{"compound": "orthorhombic Zn9Cu4Mg11", "space_group": "Cmmm", "method": "r²SCAN", "unit cell volume [Å³]": 799.2, "number of formula units Z": 2}
{"compound": "NiPdIr4Si4", "space_group": "C2/m", "method": "SevenNet-l3i5 (machine-learned potential)", "unit cell volume (Z = 2) [Å³]": 288.9, "volume per atom [Å³]": 14.45}
{"compound": "monoclinic ScSBr", "space_group": "C2/m", "method": "HSE06+D3(BJ)", "unit cell volume [Å³]": 320.8, "number of atoms in the cell": 12}
{"compound": "BaC2", "space_group": "R-3m", "method": "PET-OMAD-S (machine-learned potential)", "cell volume V (hexagonal axes, 9 atoms) [Å³]": 166.9, "volume per atom [Å³]": 18.54}
{"compound": "AlAs", "method": "PET-MAD-S 1.6 (machine-learned potential)", "cell volume (Z = 4) [Å³]": 183.4}
{"compound": "zircon-type CrHoO4", "method": "r²SCAN+U", "cell volume V [Å³]": 310.8, "number of formula units Z": 4, "volume per atom [Å³]": 12.95}
{"compound": "alpha-WCl6", "method": "r²SCAN+D3(BJ)", "cell volume V (hexagonal axes) [Å³]": 531.7, "number of atoms in the cell": 21, "volume per atom [Å³]": 25.32}
{"compound": "tetragonal CuBa2Sc2O6", "space_group": "I4/mmm", "method": "MACE-MPA-0 (machine-learned potential)", "conventional cell volume (22 atoms) [Å³]": 335.8}
{"compound": "Sc2RuZn2", "space_group": "I4/mmm", "method": "rev-vdW-DF2", "unit cell volume (Z = 2) [Å³]": 169.4, "volume per atom [Å³]": 16.94}
{"compound": "orthorhombic InCuNa2F7", "space_group": "Pnma", "method": "r²SCAN+U", "cell volume V [Å³]": 565.0, "number of atoms in the cell": 44}
{"compound": "rock-salt NbC", "space_group": "Fm-3m", "method": "r²SCAN", "unit cell volume [Å³]": 91.56, "number of formula units Z": 4, "volume per atom [Å³]": 11.44}
{"compound": "monoclinic AlIn2PAs2", "space_group": "Cm", "method": "LDA", "unit-cell volume [Å³]": 297.2, "number of atoms in the cell": 12}
{"compound": "monoclinic Al2WTa", "space_group": "Pm", "method": "HSE03", "unit-cell volume [Å³]": 63.43, "number of atoms in the cell": 4}
{"compound": "LiBi", "space_group": "P4/mmm", "method": "r²SCAN+D4", "cell volume V [Å³]": 47.14, "number of formula units Z": 1}
{"compound": "tetragonal ThPoO4", "space_group": "P4/mmm", "method": "r²SCAN", "unit-cell volume [Å³]": 84.60, "number of formula units Z": 1, "volume per atom [Å³]": 14.10}
{"compound": "orthorhombic YbLa2", "space_group": "Immm", "method": "r²SCAN", "cell volume V (6 atoms) [Å³]": 216.6}
{"compound": "trigonal CrSmTeO6", "space_group": "P-31c", "method": "HSE", "volume of the unit cell [Å³]": 228.1, "number of formula units Z": 2}
{"compound": "orthorhombic Al3TaTi2", "space_group": "Cmmm", "method": "HSE", "unit-cell volume (12 atoms) [Å³]": 193.6}
{"compound": "Pd2Ga3", "space_group": "P-3m1", "method": "MACE-MPA-0 (machine-learned potential)", "conventional cell volume (5 atoms) [Å³]": 83.72}
{"compound": "Sc2CuGa8", "space_group": "P4/mmm", "method": "r²SCAN", "unit cell volume (11 atoms) [Å³]": 184.0}
{"compound": "FeB", "space_group": "I41/amd", "method": "PET-OMat-S (machine-learned potential)", "cell volume V [Å³]": 127.6, "number of atoms in the cell": 16}
{"compound": "CuO", "space_group": "P63mc", "method": "SevenNet-l3i5 (machine-learned potential)", "unit-cell volume (12 atoms) [Å³]": 140.3}
{"compound": "monoclinic VNbTaSi6", "space_group": "P2", "method": "rev-vdW-DF2", "unit-cell volume (Z = 1) [Å³]": 127.2, "volume per atom [Å³]": 14.14}
{"compound": "monoclinic Ca4PI5", "space_group": "C2/m", "method": "MS0", "unit cell volume [Å³]": 738.5, "number of formula units Z": 2}